Simulation summary

| formula | symmetry | method | result |
|---|---|---|---|
| orthorhombic Ga2 In6 Mg1 | Immm | DFT-r2SCAN | interband imaginary permittivity ε″ at 3 eV 6.7; interband imaginary permittivity ε″ at 5 eV 1.3 |
| Ta4InSnC2 | P-6m2 | DFT-r2SCAN | interband imaginary permittivity ε″ at 3 eV 15; interband imaginary permittivity ε″ at 5 eV 12 |
| orthorhombic Cu1 Ir1 Ni2 | Cmmm | DFT-r2SCAN | interband imaginary permittivity ε″ at 0.5 eV 123; interband imaginary permittivity ε″ at 0.75 eV 70; interband imaginary permittivity ε″ at 1 eV 57; interband imaginary permittivity ε″ at 1.25 eV 41; interband imaginary permittivity ε″ at 1.5 eV 32; interband imaginary permittivity ε″ at 2 eV 23 |
| Sc6Au2CO | Fm-3m | DFT-r2SCAN | interband imaginary permittivity ε″ at 0.5 eV 42; interband imaginary permittivity ε″ at 0.75 eV 16; interband imaginary permittivity ε″ at 1 eV 15; interband imaginary permittivity ε″ at 1.25 eV 13; interband imaginary permittivity ε″ at 1.5 eV 11; interband imaginary permittivity ε″ at 2 eV 17 |